Computed values

1. manganese sulfide (MnS2) (Pmn2_1): r²SCAN+rVV10 shifted to the HSE06 gap refractive index at long wavelengths 3.68, electronic permittivity 13.5, refractive index at 589 nm 3.98, birefringence at long wavelengths 0.912, birefringence at 589 nm 0.866, onset of direct absorption at 1 per μm 1.29 eV [experiment: MnS2 (hauerite, Pa-3): refractive index 2.69 (single crystal, at 671 nm, lithium light); MnS2 (hauerite, pyrite type, Pa-3): electronic permittivity 6.139 (infrared spectrum)]
2. KYSiSe3S (P21): r2SCAN meta-GGA mean electron mass 1.13 electron masses